With DFT-r2SCAN, we obtain for Ti5Al2C3 MAX phase a mean linear thermal expansion (100 K) of 2.4 ppm/K, a mean linear thermal expansion (200 K) of 5.2 ppm/K, a mean linear thermal expansion (300 K) of 6.6 ppm/K, a mean linear thermal expansion (400 K) of 7.3 ppm/K, a mean linear thermal expansion (500 K) of 7.7 ppm/K and a mean linear thermal expansion (700 K) of 8.0 ppm/K.
With DFT-r2SCAN, we obtain for L12 Mn3Ir a mean linear thermal expansion (100 K) of 7.0 ppm/K, a mean linear thermal expansion (200 K) of 10.2 ppm/K, a mean linear thermal expansion (300 K) of 11.1 ppm/K, a mean linear thermal expansion (400 K) of 11.4 ppm/K, a mean linear thermal expansion (500 K) of 11.6 ppm/K and a mean linear thermal expansion (700 K) of 11.7 ppm/K.
With DFT-r2SCAN, we obtain for monoclinic Sr2SiO4 a mean linear thermal expansion (100 K) of 6.8 ppm/K, a mean linear thermal expansion (200 K) of 9.7 ppm/K, a mean linear thermal expansion (300 K) of 10.9 ppm/K, a mean linear thermal expansion (400 K) of 11.5 ppm/K, a mean linear thermal expansion (500 K) of 11.9 ppm/K and a mean linear thermal expansion (700 K) of 12.2 ppm/K.
Calculations on Y7ScO12 (#15) with DFT-r2SCAN yield a mean linear thermal expansion (100 K) of 2.2 ppm/K, a mean linear thermal expansion (200 K) of 5.5 ppm/K, a mean linear thermal expansion (300 K) of 6.9 ppm/K, a mean linear thermal expansion (400 K) of 7.6 ppm/K, a mean linear thermal expansion (500 K) of 8.0 ppm/K and a mean linear thermal expansion (700 K) of 8.3 ppm/K.